Simulation summary

crystal	symmetry	method	result
Rb2SiCl6	Fm-3m	r2SCAN+rVV10	cell volume 921.6 Å³; number of formula units Z 4
Ca3La2Au4	P21/c, #14	r²SCAN	conventional cell volume 484.4 Å³; number of formula units Z 2
WCl3	P63/mcm, #193	r2SCAN+U+rVV10	unit cell volume 201.9 Å³; number of formula units Z 2
La3NdO6	Ia-3	r²SCAN	unit cell volume 1451 Å³; number of atoms in the cell 80; volume per atom 18.14 Å³
BaTaO3	Pm-3m	LDA+SOC	unit cell volume 66.35 Å³; number of atoms in the cell 5; volume per atom 13.27 Å³
CsMgBi	P4/nmm, #129	PET-OMAD-S (machine-learned potential)	unit cell volume (Z = 2) 223.7 Å³
Mg2GaGe	C2	PET-OMat-S (machine-learned potential)	unit-cell volume 162.1 Å³; number of atoms in the cell 8
VOF	Pmn21, #31	r²SCAN	cell volume 65.16 Å³; number of atoms in the cell 6; volume per atom 10.86 Å³
AuGaNI	R3m, #160	rev-vdW-DF2	unit cell volume (hexagonal axes) 254.2 Å³; number of formula units Z 3
Mg2Zn3SSe4	R3m, #160	r²SCAN	volume of the unit cell (hexagonal axes) 702.9 Å³; number of formula units Z 3
CsLiAu2F8	Imm2, #44	GGA-PBEsol	volume of the conventional unit cell (24 atoms) 432.5 Å³; volume per atom 18.02 Å³
NaKHCl	I-4m2	RPBE	unit cell volume 422.6 Å³; number of atoms in the cell 16
NaTa3N5	Cmcm, #63	r²SCAN	unit cell volume 423.0 Å³; number of formula units Z 4
CaHfN2	R-3m	r²SCAN	cell volume V (hexagonal axes, 12 atoms) 155.6 Å³
Cs2Rb3IO6	C2/m, #12	r²SCAN	unit cell volume (24 atoms) 496.1 Å³
Cd4Hg2SeTe5	Cm, #8	MACE-MPA-0 (machine-learned potential)	volume of the conventional unit cell 857.7 Å³; number of atoms in the cell 24; volume per atom 35.74 Å³
SnP2S6	R3	GGA-PBE	unit cell volume (hexagonal axes, 27 atoms) 737.1 Å³
InGa2N2Sb	Imm2, #44	r²SCAN	unit cell volume 230.6 Å³; number of formula units Z 2; volume per atom 19.22 Å³
CuHgF4	I4/mcm, #140	r²SCAN	volume of the conventional unit cell 308.9 Å³; number of atoms in the cell 24; volume per atom 12.87 Å³
K3CaY3Sc6Ni6Bi8Se3	P3m1, #156	r2SCAN+rVV10	cell volume (30 atoms) 787.5 Å³
Mg3BN3	P63/mmc	WC	conventional cell volume (14 atoms) 176.9 Å³
CsPbIrH6	P3m1, #156	DFT-LDA	unit cell volume 128.1 Å³; number of atoms in the cell 9
InGaO3	R-3	GGA-PBE	volume of the unit cell (hexagonal axes) 346.2 Å³; number of formula units Z 6
ScInSiGeO7	P1	r²SCAN	unit-cell volume 135.2 Å³; number of atoms in the cell 11
CoBiTe	Pmn21, #31	PET-OMat-S (machine-learned potential)	cell volume V (Z = 2) 135.4 Å³
YAlTe3	P21/m, #11	GGA-PBEsol	volume of the unit cell (10 atoms) 343.7 Å³; volume per atom 34.37 Å³
Zr2CuPdAl2	C2/m, #12	HSE	volume of the unit cell 201.4 Å³; number of formula units Z 2; volume per atom 16.78 Å³
powellite (CaMoO4)	-	DFT-LDA	volume of the conventional unit cell 290.8 Å³; number of formula units Z 4
CaAu2O4	I41/a, #88	HISS+SOC	conventional cell volume 359.9 Å³; number of atoms in the cell 28
Ti5Mo	P4/mmm, #123	vdW-DF2	volume of the unit cell 105.9 Å³; number of atoms in the cell 6
CsGdZnTe3	Cmcm	HSE	unit cell volume 907.2 Å³; number of atoms in the cell 24
TaMoN	P4/nmm, #129	r²SCAN	volume of the unit cell (Z = 2) 73.98 Å³